Al$_{2}$CaO$_{6}$Sn [No. 146] was studied in GGA-PBEsol, where its ΔE$_{f}$ equals -2.66 eV per atom. Within r²SCAN, As$_{2}$CuLaPd [No. 119] is found to have a ΔE$_{f}$ of -0.85 eV per atom. Within r²SCAN, AsPt$_{5}$Y [No. 123] is found to have an average volume per atom of 17.0 Å^3/atom. Cr$_{3}$NiP$_{2}$ [No. 26] was studied in r²SCAN, where its principal component of the electric field gradient at the nickel site equals 1.87 ×10²¹ V/m², its η$_{Q}$(Ni) equals 0.13, its size of the Ni NMR quadrupolar coupling C$_{Q}$ equals 7.31 MHz and its highest ν$_{NQR}$(Ni) equals 3.66 MHz. MgIrSi [Pnma] was studied in r²SCAN, where its resistivity × MFP, worst axis equals 23.8 ×10⁻¹⁶ Ω m². Mg$_{2}$SSe$_{2}$Zn [No. 36] was studied in r²SCAN, where its phonon frequency ω of the mode with the highest Raman intensity equals 225 cm-1, its % of total integrated Raman intensity in the dominant peak equals 17, its differential Raman cross section per unit volume of the strongest line equals 17 ×10⁻⁹ per cm per sr, its Raman efficiency (total) equals 100 ×10⁻⁹ per cm per sr and its Tr(ε$_{∞}$)/3 equals 4.62. Ag2Cr2RhS6 [C2/m] was studied in r²SCAN (remark: metallic, and in good metals electrons carry most of the heat), where its bulk/shear modulus ratio equals 3.80, its longitudinal wave speed c$_{L}$ equals 4.14 km s⁻¹, its transverse sound velocity equals 1.83 km s⁻¹, its average elastic wave velocity v$_{m}$ equals 2.06 km s⁻¹, its Θ$_{D}$ equals 226 K and its minimum lattice thermal conductivity κ$_{min}$ equals 0.59 W/(m·K). Within evGW0 from r2SCAN, KSe$_{2}$Ta [No. 194] is found to have a minimum direct band gap (evGW0) of 1.61 eV. Within r²SCAN, Ba$_{2}$MgO$_{6}$Ta [No. 225] is found to have a principal component of the electric field gradient at the barium site of 0.00 ×10²¹ V/m², a principal component of the electric field gradient at the magnesium site of 0.00 ×10²¹ V/m², a principal component of the electric field gradient at the tantalum site of 0.00 ×10²¹ V/m², a principal component of the electric field gradient at the oxygen site of -1.67 ×10²¹ V/m², a η$_{Q}$(O) of 0.00 and a size of the O NMR quadrupolar coupling C$_{Q}$ of 1.03 MHz. CuPtSi$_{2}$Tm [No. 119] was studied in r²SCAN, where its average volume per atom equals 16.0 Å^3/atom. NiO$_{6}$Pb$_{2}$Pd [No. 146] was studied in r2SCAN+U shifted to the HSE06 gap, where its static refractive index n(0) equals 3.17, its high-frequency dielectric constant equals 10.1, its n(589 nm) equals 2.74, its birefringence in the long-wavelength limit equals 0.429, its birefringence Δn at 589 nm equals 0.231 and its direct absorption onset at α = 1 μm⁻¹ equals 1.25 eV. B$_{2}$CNi$_{2}$Y [No. 139] was studied in LAK, where its lattice parameter a equals 3.547 Å and its c equals 10.569 Å. In experiments on it, a = 3.527, c = 10.553 Å (100 K). Within r²SCAN, ordered Mg$_{0.125}$Zn$_{0.875}$ [No. 225] is found to have a reflectance at 450 nm of 82 %, a reflectance at 550 nm of 88 %, a reflectance at 633 nm of 92 % and a reflectance at 650 nm of 93 %. Within r2SCAN+rVV10 shifted to the HSE06 gap, AgCu$_{2}$Se$_{4}$Ta [No. 111] is found to have a refractive index perpendicular to the c axis at 589 nm of 2.83 and a refractive index at 589 nm for light polarized along c of 2.70. Within r²SCAN, Zr on La's site next to a vacancy of La in hexagonal La2O3 [P-3m1] (remark: the host may rearrange around Zr_La–v_La(-4); Zr_La–v_La(-4) may not be converged) is found to have an E(3-/4-) - E$_{VBM}$ of 4.37 eV. Within r2SCAN+U, Ni$_{2}$O$_{14}$P$_{4}$Si [No. 15] (300 K) is found to have a median heat-carrier MFP of 19 nm, a median group velocity of heat-carrying phonons of 2.9 km s⁻¹ and a median lifetime of heat-carrying phonons of 5.6 ps. Within r²SCAN, C$_{3}$Ga$_{2}$Zr$_{5}$ [No. 166] is found to have a ρ of 6.46 g/cc, an energy relative to competing phases of 16 meV/atom, an E$_{coh}$ per atom of 6.58 eV per atom and a Fermi-level density of states of 0.26 per eV per atom. LaZrNi8B2 [P6/mmm] was studied in r²SCAN (remark: metallic, and in good metals electrons carry most of the heat), where its bulk/shear modulus ratio equals 2.16, its longitudinal wave speed c$_{L}$ equals 5.90 km s⁻¹, its transverse sound velocity equals 3.16 km s⁻¹, its average elastic wave velocity v$_{m}$ equals 3.52 km s⁻¹, its Θ$_{D}$ equals 456 K and its minimum lattice thermal conductivity κ$_{min}$ equals 1.3 W/(m·K). Within r²SCAN, Zintl phase NaTl is found to have a compression modulus of 24 GPa. antifluorite Be$_{2}$C was studied in the RPA on formation and cohesion (on r2SCAN's orbitals), where its formation energy from exact exchange plus RPA correlation (EXX+RPA) equals -0.37 eV per atom and its E$_{coh}$ (RPA) equals 4.86 eV per atom. Experimentally, it has a formation enthalpy of -117.2 kJ/mol (298 K) and a cohesive energy of 5.12 eV per atom (cubic, atomization energy from thermochemical data at 298 K). amorphous SiAlMgO$_{x}$ (Si:Al:Mg = 46:31:23) was studied in r2SCAN+rVV10 (remark: a learned potential made the glass), where its ε$_{∞}$ equals 2.49 and its static dielectric constant equals 6.54. CdLaScZn [No. 216] was studied in HSE03, where its softest optical mode frequency at q = 0 (negative if unstable) equals 90.56 cm-1. Within r2SCAN+U, Ba$_{3}$IrMn$_{2}$O$_{9}$ [No. 166] is found to have an average volume per atom of 13.4 Å^3/atom. Within r2SCAN+rVV10, LiH4IO6·H2O [P-1] is found to have an occupation n_1s per H atom of 0.3, a H 1s-band center vs. VBM (occupied states) of -6.33 eV, an occupation n_5p per I atom of 1.5, an I 5p-band center vs. VBM (occupied states) of -6.53 eV, an occupation n_2p per O atom of 5.0 and an O 2p-band center vs. VBM (occupied states) of -2.59 eV. Co$_{2}$FeNPd [No. 123] was studied in r²SCAN, where its Fe magnetic moment equals 2.83 μ_B, its Co magnetic moment equals 1.66 μ_B, its Pd magnetic moment equals 0.33 μ_B and its N magnetic moment equals 0.09 μ_B. Within HSE, a La-for-Hf substitution neighboring an O-site vacancy in ferroelectric orthorhombic HfO$_{2}$ is found to have an E(2+/+) - E$_{VBM}$ of 0.40 eV, an E$_{CBM}$ - E(2+/+) of 5.68 eV, an E(+/0) - E$_{VBM}$ of 3.95 eV, an E$_{CBM}$ - E(+/0) of 2.14 eV, an E(0/-) - E$_{VBM}$ of 4.61 eV and an E$_{CBM}$ - E(0/-) of 1.48 eV. Within r2SCAN shifted to the HSE06 gap, CsAc(SeO4)2 [P-3] is found to have a static refractive index n(0) of 1.60, a high-frequency dielectric constant of 2.56, a n(589 nm) of 1.62, a birefringence in the long-wavelength limit of 0.032, a birefringence Δn at 589 nm of 0.034 and an Abbe number V$_{d}$ of 56. Within r²SCAN, BeOsW [No. 46] is found to have a shear modulus G of 176 GPa and an elastic modulus (E) of 445 GPa. Within HSE, C15H19CuN3O2 [P-1] is found to have a max. abs. magnetic moment per Cu atom (within atomic spheres) of 0.66 μ_B. The (100) surface of I$_{5}$K$_{2}$Mn [No. 107] (thickness t = 8.3 Å) was studied in TM (remark: doubtful: it includes the strain energy of another functional's geometry), where its γ$_{surf}$ equals 0.10 J m-2. Within r²SCAN, Mo$_{5}$NbV$_{6}$ [No. 65] is found to have a Nb 4d contribution to N(E$_{F}$) in states per eV per Nb atom of 0.84, a V 3d contribution to N(E$_{F}$) in states per eV per V atom of 0.86 and a Mo 4d contribution to N(E$_{F}$) in states per eV per Mo atom of 0.55. Within r²SCAN, CuMg$_{2}$O$_{3}$ [No. 12] (300 K) is found to have a phonon frequency at 50% of cumulative κ$_{lat}$ (grain size 100 nm) of 150 cm-1 and a phonon frequency at 90% of cumulative κ$_{lat}$ (grain size 100 nm) of 398 cm-1.